Computed values

Calculations on WCu6Sn (P4/mmm) with DFT-r2SCAN yield a unit cell volume (Z = 1) of 106.9 Å³ and a volume per atom of 13.36 Å³. With DFT-r2SCAN, we obtain for ScAlTiO5 (Cc) a conventional cell volume of 330.6 Å³ and a number of formula units Z of 4. With DFT-r2SCAN, we obtain for ZrWSi (Pnma) a unit cell volume (Z = 4) of 202.2 Å³. Calculations on Mg2GdAg (I4/mmm) with DFT-HSE06 yield a cell volume V (8 atoms) of 179.4 Å³. With PET-OMat-S (machine-learned potential), we obtain for LiCo3Fe3Ge4 (R3m) a unit cell volume (hexagonal axes, Z = 3) of 415.5 Å³. With DFT-PBE, we obtain for TaNbN (P3m1) a unit-cell volume (3 atoms) of 41.09 Å³. With DFT-r2SCAN, we obtain for Hf4CN3 (R-3m) a cell volume (hexagonal axes, Z = 3) of 283.9 Å³. With MS-B86bl, we obtain for ZrPt2 (I4/mmm) a unit cell volume of 103.5 Å³ and a number of atoms in the cell of 6. With r2SCAN+rVV10, we obtain for TiRu2O7 (C222_1) a cell volume of 416.4 Å³ and a number of formula units Z of 4. Calculations on Sc2AsPS8 (P1) with rev-vdW-DF2 yield a cell volume of 265.1 Å³, a number of atoms in the cell of 12 and a volume per atom of 22.10 Å³. Calculations on cubic BaMoO3 with DFT-r2SCAN yield a cell volume V of 66.65 Å³ and a number of formula units Z of 1. Calculations on Rb6AsBi (P-6m2) with DFT-HSE06 yield a unit cell volume of 383.9 Å³, a number of formula units Z of 1 and a volume per atom of 47.98 Å³. Calculations on RuO2 (P42/mnm) with DFT-PBEsol yield a unit cell volume of 61.68 Å³ and a number of atoms in the cell of 6. With r2SCAN+rVV10, we obtain for Sn4SSe3 (Pm) (remark: doubtful: the k-mesh, or the interpolation on it, may be too coarse) a volume of the unit cell of 210.5 Å³ and a number of formula units Z of 1. With DFT-r2SCAN, we obtain for Mg3CuAl3Ge2 (P-62m) a conventional cell volume (9 atoms) of 155.2 Å³. With HSE06+D3, we obtain for Y2ZrGeSe6 (Fdd2) a unit cell volume (80 atoms) of 2038 Å³. With r2SCAN+rVV10, we obtain for PbO (C2/c) a unit cell volume of 1217 Å³ and a number of formula units Z of 32. With DFT-PBEsol, we obtain for In3Al2B3P8 (P222) a cell volume of 292.6 Å³ and a number of formula units Z of 1. Calculations on Sr3Fe2O5Cl2 (I4/mmm) with r2SCAN+U yield a volume of the conventional unit cell (24 atoms) of 373.7 Å³. Calculations on BiSn2Se2I3 (P2_1/c) with r2SCAN+rVV10 yield a volume of the conventional unit cell (Z = 4) of 1084 Å³. Calculations on Sc2InAl3Mg3O12 (Cm) with DFT-PBEsol yield a unit cell volume of 458.8 Å³ and a number of formula units Z of 2. Calculations on AgSb2Se3Cl (P2_1/m) with r2SCAN+rVV10 yield a cell volume V of 356.4 Å³ and a number of formula units Z of 2. Calculations on Lu2CN2O2 (P-3m1) with SevenNet-0 (machine-learned potential) yield a conventional cell volume of 92.44 Å³, a number of atoms in the cell of 7 and a volume per atom of 13.21 Å³. Calculations on Na2Mn2OSe2 (I4/mmm) with DFT-r2SCAN yield a volume of the conventional unit cell (14 atoms) of 257.5 Å³. Calculations on La5Rh2Sb (I4/mcm) with DFT-r2SCAN yield a unit-cell volume (32 atoms) of 927.0 Å³. Calculations on Cu3O4 (P-1) with DFT-r2SCAN yield a cell volume of 80.01 Å³ and a number of formula units Z of 1. With DFT-r2SCAN, we obtain for Cu2HgSnSTe3 (Cm) a unit-cell volume of 445.5 Å³ and a number of atoms in the cell of 16. With AM05, we obtain for KLuO2 (P6_3/mmc) a unit cell volume of 121.1 Å³ and a number of atoms in the cell of 8. Calculations on Cs2RbSb2Cl9 (P-3m1) with r2SCAN+rVV10 yield a cell volume V (Z = 1) of 443.2 Å³. Calculations on LiCd2AlSe4 (I-42m) with MN15 yield a unit cell volume of 411.0 Å³, a number of formula units Z of 2 and a volume per atom of 25.69 Å³. Calculations on Rb2MgClBr3 (Immm) with DFT-r2SCAN yield a cell volume V of 455.8 Å³, a number of atoms in the cell of 14 and a volume per atom of 32.56 Å³. Calculations on BeHF (I212121) with DFT-r2SCAN yield a unit cell volume (Z = 4) of 124.5 Å³.